DFT results

r2SCAN predicts that tetragonal LiTh2Ir4Si3 [P-4m2] has a free-carrier plasma energy without interband screening of 3.16 eV, a minimum unscreened plasma energy over polarizations of 2.79 eV, an energy of the lowest-lying plasmon of 17.54 eV, an opaque-surface solar absorptance α_sol of 50 %, a visible transmittance T_vis at a film thickness of 10 nm of 25 % and a width of the hyperbolic frequency range of 0.00 eV.

r2SCAN gives Ca4Ag5Zn2 [P2/m] a free-carrier plasma energy without interband screening of 4.79 eV, a minimum unscreened plasma energy over polarizations of 4.22 eV, an energy of the lowest-lying plasmon of 9.48 eV, a plasmonic FOM (−Re ε/Im ε) at 633 nm of 1.1, an opaque-surface solar absorptance α_sol of 26 % and a visible transmittance T_vis at a film thickness of 10 nm of 40 %.

r2SCAN+rVV10 predicts that orthorhombic LaSnSb2 [C222_1] has a free-carrier plasma energy without interband screening of 3.45 eV, a minimum unscreened plasma energy over polarizations of 1.54 eV, an energy of the lowest-lying plasmon of 14.27 eV, an opaque-surface solar absorptance α_sol of 41 %, a visible transmittance T_vis at a film thickness of 10 nm of 20 % and a width of the hyperbolic frequency range of 0.32 eV.

r2SCAN predicts that tetragonal HfPt7 [I4/mmm] has a free-carrier plasma energy without interband screening of 4.17 eV, a minimum unscreened plasma energy over polarizations of 2.87 eV, a plasmonic FOM (−Re ε/Im ε) at 633 nm of 0.26, an opaque-surface solar absorptance α_sol of 33 %, a visible transmittance T_vis at a film thickness of 10 nm of 17 % and a width of the hyperbolic frequency range of 0.00 eV.